DFT results

[r²SCAN+U] Mg14CoVO16 [Pmmm], at 600 K: ω at 50% κ_ph accumulation = 99 cm-1, ω at 90% κ_ph accumulation = 326 cm-1
[r²SCAN+rVV10] UP₂S₇ [Fddd], at 600 K: a-axis κ_ph within one 100 nm crystallite = 0.40 W/(m K), intragrain lattice thermal conductivity along b for a grain size of 100 nm = 0.58 W/(m K), intragrain lattice thermal conductivity along c for a grain size of 100 nm = 0.79 W/(m K)